Formula & Symmetry & System & Functional & Remark & Result \\
\hline
La3AgGeS7 & P63 & electron transport & r2SCAN with spin–orbit coupling & - & Seebeck coefficient at 600 K (doping 1e+18 per cm³) -651 μV/K; Seebeck coefficient at 600 K (doping 1e+19 per cm³) -453 μV/K; Seebeck coefficient at 600 K (doping 1e+20 per cm³) -257 μV/K; Seebeck coefficient at 600 K (doping 1e+21 per cm³) -83 μV/K \\
K2MgFeCl6 & C2/m & - & HSE06 & - & calculated band gap 3.94 eV \\
LiGeBO4 & I-4 & Mn on Li's site & r2SCAN with HSE06 band edges & further charges may be stable & unpaired electrons (charge +2) 4; unpaired electrons (charge +1) 5; unpaired electrons (charge -1) 5 \\
Pd3GeBi2 & Cmc21 & - & r2SCAN & - & states at Fermi level with spin-orbit coupling 0.38 per eV per atom \\
lithium orthotitanate & Cmcm & - & HSE06 & - & calculated least direct gap 6.53 eV \\
Ba4Sn2F & I4/mmm & - & r2SCAN & - & electrons per atom (filled shells, Ba 5p) 6.0; band centre from the Fermi level (filled shells, Ba 5p) -14.07 eV; electrons per atom (filled shells, Sn 5s) 1.7; band centre from the Fermi level (filled shells, Sn 5s) -6.15 eV; electrons per atom (filled shells, Sn 5p) 4.1; band centre from the Fermi level (filled shells, Sn 5p) -0.68 eV \\
FrZnF4 & I4/mcm & - & r2SCAN & - & sizes of spin moments (with spin-orbit coupling, Zn) 0.29 μB; sizes of spin moments (with spin-orbit coupling, F) 0.17 μB \\
ZnTe & F-43m & interstitial Zn & DD-RSH-CAM & - & zero phonon line (electron capture at charge +2) 1.41 eV; relaxation energy (electron capture at charge +2) 0.36 eV; emission peak if radiative (electron capture at charge +2) 1.05 eV; emission width at 300 K (electron capture at charge +2) 0.32 eV \\